Computed values

* GaSiO3 (space group P-31m, trigonal): r2SCAN shear modulus 80 GPa, Young's modulus 205 GPa